r2SCAN meta-GGA run on La2Cu3AuSn4 [P-4m2] finished: reflectivity for light of wavelength 450 nm = 53 %, reflectivity for light of wavelength 550 nm = 55 %, reflectivity for light of wavelength 633 nm = 55 %, reflectivity for light of wavelength 650 nm = 55 %
r2SCAN meta-GGA run on YIrZn11 [C2/m] finished: reflectivity for light of wavelength 450 nm = 53 %, reflectivity for light of wavelength 550 nm = 56 %, reflectivity for light of wavelength 633 nm = 65 %, reflectivity for light of wavelength 650 nm = 66 %
r2SCAN meta-GGA run on Ca2Zn3Al6 [P-62m] finished: reflectivity for light of wavelength 450 nm = 68 %, reflectivity for light of wavelength 550 nm = 62 %, reflectivity for light of wavelength 633 nm = 60 %, reflectivity for light of wavelength 650 nm = 58 %
r2SCAN meta-GGA run on Y2Zn3Ga4Al [P-4m2] finished: reflectivity for light of wavelength 450 nm = 56 %, reflectivity for light of wavelength 550 nm = 60 %, reflectivity for light of wavelength 633 nm = 56 %, reflectivity for light of wavelength 650 nm = 56 %
r2SCAN meta-GGA run on ZrCuIn2 [P4/mmm] finished: reflectivity for light of wavelength 450 nm = 50 %, reflectivity for light of wavelength 550 nm = 51 %, reflectivity for light of wavelength 633 nm = 45 %, reflectivity for light of wavelength 650 nm = 44 %
r2SCAN meta-GGA run on Mg4GaSn2 [I4/mmm] finished: reflectivity for light of wavelength 450 nm = 66 %, reflectivity for light of wavelength 550 nm = 68 %, reflectivity for light of wavelength 633 nm = 68 %, reflectivity for light of wavelength 650 nm = 67 %
r2SCAN meta-GGA run on MgRh4Ir [C2/m] finished: reflectivity for light of wavelength 450 nm = 72 %, reflectivity for light of wavelength 550 nm = 74 %, reflectivity for light of wavelength 633 nm = 76 %, reflectivity for light of wavelength 650 nm = 77 %
r2SCAN meta-GGA run on ScHf6N8 [Fm-3m] finished: reflectivity for light of wavelength 450 nm = 11 %, reflectivity for light of wavelength 550 nm = 19 %, reflectivity for light of wavelength 633 nm = 28 %, reflectivity for light of wavelength 650 nm = 30 %
r2SCAN meta-GGA run on YRh4In3 [R-3m] finished: reflectivity for light of wavelength 450 nm = 47 %, reflectivity for light of wavelength 550 nm = 46 %, reflectivity for light of wavelength 633 nm = 50 %, reflectivity for light of wavelength 650 nm = 50 %
r2SCAN meta-GGA run on YAu6In2 [C2/m] finished: reflectivity for light of wavelength 450 nm = 61 %, reflectivity for light of wavelength 550 nm = 67 %, reflectivity for light of wavelength 633 nm = 71 %, reflectivity for light of wavelength 650 nm = 72 %
r2SCAN meta-GGA run on Ca2Au3Ge [Pmm2] finished: reflectivity for light of wavelength 450 nm = 51 %, reflectivity for light of wavelength 550 nm = 47 %, reflectivity for light of wavelength 633 nm = 50 %, reflectivity for light of wavelength 650 nm = 52 %
r2SCAN meta-GGA run on TiMnPtGa [F-43m] finished: reflectivity for light of wavelength 450 nm = 49 %, reflectivity for light of wavelength 550 nm = 56 %, reflectivity for light of wavelength 633 nm = 53 %, reflectivity for light of wavelength 650 nm = 52 %
r2SCAN meta-GGA run on BaInSn [P3m1] finished: reflectivity for light of wavelength 450 nm = 44 %, reflectivity for light of wavelength 550 nm = 37 %, reflectivity for light of wavelength 633 nm = 45 %, reflectivity for light of wavelength 650 nm = 47 %
r2SCAN meta-GGA run on AgIn3 [P4/mmm] finished: reflectivity for light of wavelength 450 nm = 89 %, reflectivity for light of wavelength 550 nm = 88 %, reflectivity for light of wavelength 633 nm = 88 %, reflectivity for light of wavelength 650 nm = 88 %
r2SCAN meta-GGA run on Cu12Zn3Ga [P4/mmm] finished: reflectivity for light of wavelength 450 nm = 50 %, reflectivity for light of wavelength 550 nm = 67 %, reflectivity for light of wavelength 633 nm = 86 %, reflectivity for light of wavelength 650 nm = 89 %
r2SCAN meta-GGA run on CaAg6Al6 [Immm] finished: reflectivity for light of wavelength 450 nm = 67 %, reflectivity for light of wavelength 550 nm = 67 %, reflectivity for light of wavelength 633 nm = 68 %, reflectivity for light of wavelength 650 nm = 69 %
r2SCAN meta-GGA run on Pt6Zn5Ga [Immm] finished: reflectivity for light of wavelength 450 nm = 49 %, reflectivity for light of wavelength 550 nm = 54 %, reflectivity for light of wavelength 633 nm = 58 %, reflectivity for light of wavelength 650 nm = 58 %
r2SCAN meta-GGA run on Sc4CoAu3 [P4/mmm] finished: reflectivity for light of wavelength 450 nm = 34 %, reflectivity for light of wavelength 550 nm = 36 %, reflectivity for light of wavelength 633 nm = 43 %, reflectivity for light of wavelength 650 nm = 44 %
r2SCAN meta-GGA run on Zr7Rh3 [P63mc] finished: reflectivity for light of wavelength 450 nm = 51 %, reflectivity for light of wavelength 550 nm = 56 %, reflectivity for light of wavelength 633 nm = 59 %, reflectivity for light of wavelength 650 nm = 59 %
r2SCAN meta-GGA run on Mg3Ni2Zn [Fd-3m] finished: reflectivity for light of wavelength 450 nm = 60 %, reflectivity for light of wavelength 550 nm = 63 %, reflectivity for light of wavelength 633 nm = 68 %, reflectivity for light of wavelength 650 nm = 69 %
r2SCAN meta-GGA run on SrFeCoP2 [I-4m2] finished: reflectivity for light of wavelength 450 nm = 36 %, reflectivity for light of wavelength 550 nm = 43 %, reflectivity for light of wavelength 633 nm = 47 %, reflectivity for light of wavelength 650 nm = 47 %
r2SCAN meta-GGA run on Sr2Pd4Sb3As [P-4m2] finished: reflectivity for light of wavelength 450 nm = 24 %, reflectivity for light of wavelength 550 nm = 56 %, reflectivity for light of wavelength 633 nm = 64 %, reflectivity for light of wavelength 650 nm = 65 %
r2SCAN meta-GGA run on YZr2Zn [Immm] finished: reflectivity for light of wavelength 450 nm = 57 %, reflectivity for light of wavelength 550 nm = 54 %, reflectivity for light of wavelength 633 nm = 56 %, reflectivity for light of wavelength 650 nm = 56 %
r2SCAN meta-GGA run on Sc4PtZn3 [Pmmm] finished: reflectivity for light of wavelength 450 nm = 42 %, reflectivity for light of wavelength 550 nm = 48 %, reflectivity for light of wavelength 633 nm = 51 %, reflectivity for light of wavelength 650 nm = 51 %
r2SCAN meta-GGA run on Ba2NiPt3Sn4 [P-4m2] finished: reflectivity for light of wavelength 450 nm = 45 %, reflectivity for light of wavelength 550 nm = 55 %, reflectivity for light of wavelength 633 nm = 62 %, reflectivity for light of wavelength 650 nm = 63 %
r2SCAN meta-GGA run on Zr2InGa2 [P4/mbm] finished: reflectivity for light of wavelength 450 nm = 52 %, reflectivity for light of wavelength 550 nm = 49 %, reflectivity for light of wavelength 633 nm = 50 %, reflectivity for light of wavelength 650 nm = 51 %
r2SCAN meta-GGA run on SrMg2ZnGe [I4mm] finished: reflectivity for light of wavelength 450 nm = 51 %, reflectivity for light of wavelength 550 nm = 61 %, reflectivity for light of wavelength 633 nm = 60 %, reflectivity for light of wavelength 650 nm = 59 %
r2SCAN meta-GGA run on Hf6AlP2 [P-62m] finished: reflectivity for light of wavelength 450 nm = 47 %, reflectivity for light of wavelength 550 nm = 60 %, reflectivity for light of wavelength 633 nm = 61 %, reflectivity for light of wavelength 650 nm = 62 %
r2SCAN meta-GGA run on Zr2Pd9Sn [P4/mmm] finished: reflectivity for light of wavelength 450 nm = 65 %, reflectivity for light of wavelength 550 nm = 63 %, reflectivity for light of wavelength 633 nm = 58 %, reflectivity for light of wavelength 650 nm = 58 %
r2SCAN meta-GGA run on Ta4CoNi [P4/mcc] finished: reflectivity for light of wavelength 450 nm = 54 %, reflectivity for light of wavelength 550 nm = 57 %, reflectivity for light of wavelength 633 nm = 59 %, reflectivity for light of wavelength 650 nm = 60 %
r2SCAN meta-GGA run on Rh3PtZn4 [R-3m] finished: reflectivity for light of wavelength 450 nm = 50 %, reflectivity for light of wavelength 550 nm = 54 %, reflectivity for light of wavelength 633 nm = 52 %, reflectivity for light of wavelength 650 nm = 52 %
r2SCAN meta-GGA run on FeRh2 [P-3m1] finished: reflectivity for light of wavelength 450 nm = 73 %, reflectivity for light of wavelength 550 nm = 70 %, reflectivity for light of wavelength 633 nm = 73 %, reflectivity for light of wavelength 650 nm = 73 %